{"compound": "tetragonal LaAsO4", "space_group": "I4_1/amd", "method": "DFT-r2SCAN", "GH [GPa]": 37.17, "VRH-averaged elastic modulus E [GPa]": 101.0, "second-order elastic constant C11 [GPa]": 204.1, "second-order elastic constant C12 [GPa]": 37.81, "second-order elastic constant C13 [GPa]": 86.90}
{"compound": "HfTa3Cr8", "space_group": "P-4m2", "method": "PET-OMat-S (machine-learned potential)", "GH [GPa]": 84.63, "VRH-averaged elastic modulus E [GPa]": 226.5, "second-order elastic constant C11 [GPa]": 351.1, "second-order elastic constant C12 [GPa]": 164.1, "second-order elastic constant C13 [GPa]": 183.7, "second-order elastic constant C33 [GPa]": 331.0}
{"compound": "trigonal Sn2As2Se5", "space_group": "P-3m1", "method": "rev-vdW-DF2", "GH [GPa]": 27.79, "VRH-averaged elastic modulus E [GPa]": 69.04, "second-order elastic constant C11 [GPa]": 93.74, "second-order elastic constant C12 [GPa]": 28.42, "second-order elastic constant C13 [GPa]": 30.24, "second-order elastic constant C33 [GPa]": 51.87}
{"compound": "LaV2CoIr", "space_group": "Cmcm", "method": "MACE-MPA-0 (machine-learned potential)", "remark": "doubtful: it relaxed to a cell whose proportions differ from the given one's by over 8%", "GH [GPa]": 33.04, "VRH-averaged elastic modulus E [GPa]": 89.49, "VRH Poisson's ratio": 0.354, "polycrystalline longitudinal elastic wave velocity vl [km/s]": 3.995, "polycrystalline transverse sound velocity [km/s]": 1.897, "θD from elastic constants [K]": 243.3}
{"compound": "dolomite-type MgCdC2O6", "space_group": "R-3", "method": "MACE-MPA-0 (machine-learned potential)", "GH [GPa]": 46.10, "VRH-averaged elastic modulus E [GPa]": 120.0, "second-order elastic constant C11 [GPa]": 200.2, "second-order elastic constant C12 [GPa]": 81.38, "second-order elastic constant C13 [GPa]": 59.80, "second-order elastic constant C33 [GPa]": 131.8}
{"compound": "orthorhombic Fe3Co4Ni5", "space_group": "Pmm2", "method": "EAM (force field)", "GH [GPa]": 61.42, "VRH-averaged elastic modulus E [GPa]": 163.4, "VRH Poisson's ratio": 0.330, "polycrystalline longitudinal elastic wave velocity vl [km/s]": 5.294, "polycrystalline transverse sound velocity [km/s]": 2.667, "θD from elastic constants [K]": 398.4}
{"compound": "orthorhombic Ni5AuPd2", "space_group": "Cmmm", "method": "EAM (force field)", "GH [GPa]": 44.98, "VRH-averaged elastic modulus E [GPa]": 121.9, "maximum phonon frequency at Γ (simulation cell) [cm-1]": 255.8, "formation energy referenced to the I4/mmm phases of Ni3Pd and Au3Pd [meV/atom]": -1.751, "VRH Poisson's ratio": 0.355, "polycrystalline longitudinal elastic wave velocity vl [km/s]": 4.200}
{"compound": "InGa3Al3Sb7", "space_group": "R3m", "method": "PET-OMat-S+D3(BJ) (machine-learned potential)", "GH [GPa]": 26.32, "VRH-averaged elastic modulus E [GPa]": 67.12, "second-order elastic constant C11 [GPa]": 89.36, "second-order elastic constant C12 [GPa]": 32.54, "second-order elastic constant C13 [GPa]": 26.59, "second-order elastic constant C33 [GPa]": 98.08}
{"compound": "MgCu2In", "space_group": "P4/mmm", "method": "PET-OMat-S (machine-learned potential)", "GH [GPa]": 31.77, "VRH-averaged elastic modulus E [GPa]": 83.79, "second-order elastic constant C11 [GPa]": 138.2, "second-order elastic constant C12 [GPa]": 33.41, "second-order elastic constant C13 [GPa]": 66.33, "second-order elastic constant C33 [GPa]": 87.91}
{"compound": "tetragonal TiCo2Pt", "space_group": "P4/mmm", "method": "EAM (force field)", "GH [GPa]": 61.79, "VRH-averaged elastic modulus E [GPa]": 167.6, "second-order elastic constant C11 [GPa]": 257.1, "second-order elastic constant C12 [GPa]": 165.2, "second-order elastic constant C13 [GPa]": 174.9, "second-order elastic constant C33 [GPa]": 211.0}
{"compound": "tetragonal Ba2FeZnN", "space_group": "P4/mmm", "method": "SevenNet-l3i5 (machine-learned potential)", "remark": "not the ground state", "GH [GPa]": 26.06, "VRH-averaged elastic modulus E [GPa]": 66.32, "second-order elastic constant C11 [GPa]": 72.57, "second-order elastic constant C12 [GPa]": 18.78, "second-order elastic constant C13 [GPa]": 18.44, "second-order elastic constant C33 [GPa]": 234.9}
{"compound": "TiMnPt2", "space_group": "P4/mmm", "method": "PET-OMat-S (machine-learned potential)", "GH [GPa]": 112.9, "VRH-averaged elastic modulus E [GPa]": 281.5, "second-order elastic constant C11 [GPa]": 256.6, "second-order elastic constant C12 [GPa]": 119.3, "second-order elastic constant C13 [GPa]": 141.2, "second-order elastic constant C33 [GPa]": 397.1}
{"compound": "monoclinic Cs2BaCd2O4", "space_group": "C2/m", "method": "DFT-PBEsol", "GH [GPa]": 18.74, "VRH-averaged elastic modulus E [GPa]": 49.13, "VRH Poisson's ratio": 0.311, "polycrystalline longitudinal elastic wave velocity vl [km/s]": 3.428, "polycrystalline transverse sound velocity [km/s]": 1.795}
{"compound": "orthorhombic ZrGe2C3", "space_group": "Imm2", "method": "PET-OMat-S (machine-learned potential)", "GH [GPa]": 59.46, "VRH-averaged elastic modulus E [GPa]": 157.1, "VRH Poisson's ratio": 0.321, "polycrystalline longitudinal elastic wave velocity vl [km/s]": 6.400, "polycrystalline transverse sound velocity [km/s]": 3.285, "θD from elastic constants [K]": 457.9}
{"compound": "tetragonal B3N2P", "space_group": "I-4m2", "method": "DFT-PBEsol", "GH [GPa]": 253.1, "VRH-averaged elastic modulus E [GPa]": 581.1, "second-order elastic constant C11 [GPa]": 614.0, "second-order elastic constant C12 [GPa]": 51.84, "second-order elastic constant C13 [GPa]": 144.3}
{"compound": "trigonal Sc3YAl2N6", "space_group": "P-3m1", "method": "PET-OMAD-S (machine-learned potential)", "GH [GPa]": 127.3, "VRH-averaged elastic modulus E [GPa]": 315.9, "second-order elastic constant C11 [GPa]": 377.3, "second-order elastic constant C12 [GPa]": 126.6, "second-order elastic constant C13 [GPa]": 97.61, "second-order elastic constant C33 [GPa]": 432.2}
{"compound": "triclinic Ag2Sn3PbAs6", "space_group": "P1", "method": "MACE-MPA-0 (machine-learned potential)", "GH [GPa]": 10.80, "VRH-averaged elastic modulus E [GPa]": 29.95, "VRH Poisson's ratio": 0.386, "polycrystalline longitudinal elastic wave velocity vl [km/s]": 3.155, "polycrystalline transverse sound velocity [km/s]": 1.358, "θD from elastic constants [K]": 148.7}
{"compound": "trigonal Co5Si", "space_group": "P-3m1", "method": "MACE-MPA-0 (machine-learned potential)", "GH [GPa]": 53.77, "VRH-averaged elastic modulus E [GPa]": 149.4, "second-order elastic constant C11 [GPa]": 386.3, "second-order elastic constant C12 [GPa]": 185.2, "second-order elastic constant C13 [GPa]": 122.6, "second-order elastic constant C33 [GPa]": 387.8}
{"compound": "orthorhombic PtCoAl", "space_group": "Pnma", "method": "MACE-MPA-0 (machine-learned potential)", "GH [GPa]": 68.07, "VRH-averaged elastic modulus E [GPa]": 181.8, "ΔE (vs. C2/m phase) [meV/atom]": 16.67, "VRH Poisson's ratio": 0.335, "polycrystalline longitudinal elastic wave velocity vl [km/s]": 4.886, "polycrystalline transverse sound velocity [km/s]": 2.432}
{"compound": "cubic TaRhCu4", "space_group": "F-43m", "method": "SevenNet-l3i5 (machine-learned potential)", "GH [GPa]": 46.53, "VRH-averaged elastic modulus E [GPa]": 130.1, "second-order elastic constant C11 [GPa]": 293.2, "second-order elastic constant C12 [GPa]": 173.0, "second-order elastic constant C44 [GPa]": 39.17, "VRH Poisson's ratio": 0.398}
{"compound": "cubic TaFe4Hg", "space_group": "F-43m", "method": "MACE-MPA-0 (machine-learned potential)", "GH [GPa]": 84.17, "VRH-averaged elastic modulus E [GPa]": 222.5, "second-order elastic constant C11 [GPa]": 306.5, "second-order elastic constant C12 [GPa]": 158.6, "second-order elastic constant C44 [GPa]": 91.77, "VRH Poisson's ratio": 0.322}
{"compound": "trigonal Nb3TiC2Sn2", "space_group": "P3m1", "method": "DFT-PBEsol", "GH [GPa]": 78.92, "VRH-averaged elastic modulus E [GPa]": 202.7, "second-order elastic constant C11 [GPa]": 236.2, "second-order elastic constant C12 [GPa]": 70.73, "second-order elastic constant C13 [GPa]": 142.1, "second-order elastic constant C33 [GPa]": 259.5}
{"compound": "orthorhombic Zr2InGa", "space_group": "Cmmm", "method": "MACE-MPA-0 (machine-learned potential)", "GH [GPa]": 43.16, "VRH-averaged elastic modulus E [GPa]": 113.0, "maximum phonon frequency at Γ (simulation cell) [cm-1]": 212.1, "VRH Poisson's ratio": 0.309, "polycrystalline longitudinal elastic wave velocity vl [km/s]": 4.598, "polycrystalline transverse sound velocity [km/s]": 2.418}
{"compound": "cubic MgTiF6", "space_group": "Fm-3m", "method": "SOGGA", "GH [GPa]": 41.92, "VRH-averaged elastic modulus E [GPa]": 107.7, "second-order elastic constant C11 [GPa]": 204.6, "second-order elastic constant C12 [GPa]": 22.56, "second-order elastic constant C44 [GPa]": 23.46}
{"compound": "tetragonal IrRh4Al5", "space_group": "P4/m", "method": "MACE-MPA-0 (machine-learned potential)", "GH [GPa]": 105.0, "VRH-averaged elastic modulus E [GPa]": 270.5, "second-order elastic constant C11 [GPa]": 348.0, "second-order elastic constant C12 [GPa]": 132.9, "second-order elastic constant C13 [GPa]": 155.9, "second-order elastic constant C33 [GPa]": 331.1}
{"compound": "tetragonal SrCa3Li2", "space_group": "P4mm", "method": "PET-MAD-S 1.6 (machine-learned potential)", "GH [GPa]": 10.21, "VRH-averaged elastic modulus E [GPa]": 25.02, "second-order elastic constant C11 [GPa]": 27.65, "second-order elastic constant C12 [GPa]": 4.70, "second-order elastic constant C13 [GPa]": 11.98, "second-order elastic constant C33 [GPa]": 24.45}
{"compound": "tetragonal Zn4Cu", "space_group": "I4/mmm", "method": "MACE-MPA-0 (machine-learned potential)", "GH [GPa]": 23.46, "VRH-averaged elastic modulus E [GPa]": 63.82, "second-order elastic constant C11 [GPa]": 109.8, "second-order elastic constant C12 [GPa]": 53.06, "second-order elastic constant C13 [GPa]": 63.41, "second-order elastic constant C33 [GPa]": 104.5}
{"compound": "tetragonal RhNi2Ag3", "space_group": "P4/mmm", "method": "MACE-MPA-0 (machine-learned potential)", "GH [GPa]": 47.73, "VRH-averaged elastic modulus E [GPa]": 126.4, "second-order elastic constant C11 [GPa]": 206.3, "second-order elastic constant C12 [GPa]": 63.70, "second-order elastic constant C13 [GPa]": 99.61, "second-order elastic constant C33 [GPa]": 146.5}
{"compound": "trigonal BaInBi", "space_group": "P3m1", "method": "PET-MAD-S 1.6 (machine-learned potential)", "GH [GPa]": 13.54, "VRH-averaged elastic modulus E [GPa]": 35.61, "second-order elastic constant C11 [GPa]": 58.08, "second-order elastic constant C12 [GPa]": 21.50, "second-order elastic constant C13 [GPa]": 26.74, "second-order elastic constant C33 [GPa]": 32.98}
{"compound": "monoclinic Ag3TaS2Te2", "space_group": "C2", "method": "PET-OMat-S (machine-learned potential)", "GH [GPa]": 9.84, "VRH-averaged elastic modulus E [GPa]": 27.38, "VRH Poisson's ratio": 0.391, "polycrystalline longitudinal elastic wave velocity vl [km/s]": 3.002, "polycrystalline transverse sound velocity [km/s]": 1.271, "θD from elastic constants [K]": 140.8}
{"compound": "tetragonal ScHfCoZn", "space_group": "P4mm", "method": "PET-OMat-S (machine-learned potential)", "GH [GPa]": 44.55, "VRH-averaged elastic modulus E [GPa]": 116.2, "second-order elastic constant C11 [GPa]": 148.4, "second-order elastic constant C12 [GPa]": 68.09, "second-order elastic constant C13 [GPa]": 77.03, "second-order elastic constant C33 [GPa]": 149.1}
{"compound": "orthorhombic IrMoO5", "space_group": "Amm2", "method": "PET-OMat-S (machine-learned potential)", "GH [GPa]": 79.93, "VRH-averaged elastic modulus E [GPa]": 208.8, "VRH Poisson's ratio": 0.306, "polycrystalline longitudinal elastic wave velocity vl [km/s]": 6.625, "polycrystalline transverse sound velocity [km/s]": 3.501, "θD from elastic constants [K]": 490.7}